First-principles data

| Formula | Space group | Method | Remark | Result |
|---|---|---|---|---|
| cubic CuFe3 | Pm-3m, #221 | r²SCAN | - | net magnetic moment 8.01 μB per formula unit |
| wolframite-type iron tungstate | - | r2SCAN+D3 | D3 may have made this false; in its own antiferromagnetic order | total magnetic moment per formula unit 0.00 μB |
| Co8MnRh15S32 | R-3m | r²SCAN | the magnetic order is undecided | net moment 4.00 μB/formula unit |
| Ir11AgSn10Te2 | P-3m1 | r²SCAN | - | total magnetic moment 0.00 μB/formula unit |
| ZnCr2O4 | I41/amd | revPBE | - | magnetic moment 0.00 μB per formula unit |
| zircon-type scandium arsenate | I41/amd, #141 | r2SCAN+D4 | - | magnetic moment per formula unit 0.00 μB |
| orthorhombic V3SrNSe4 | Cmc21, #36 | r²SCAN | the magnetic order is undecided | total magnetic moment 0.58 μB per formula unit |
| cubic HoY3N4 | Pm-3m, #221 | GGA-PBE | other calculations of this phase find no net moment | total spin moment 4.05 μB per formula unit |
| hexagonal GaAu2Gd2Sb | P-6m2, #187 | r²SCAN | another spin order may be lower | magnetic moment 14.38 μB per formula unit |
| triclinic Al2BeMgSi2N6 | P1, #1 | r2SCAN0 | - | total magnetic moment 0.00 μB/formula unit |
| hexagonal Co2SbTe | P-6m2, #187 | r²SCAN | - | net magnetic moment 2.7 μB/formula unit |
| tetragonal MoSrF4 | I4/mcm, #140 | r2SCAN+U | the magnetic order is undecided | total magnetic moment 4.00 μB per formula unit |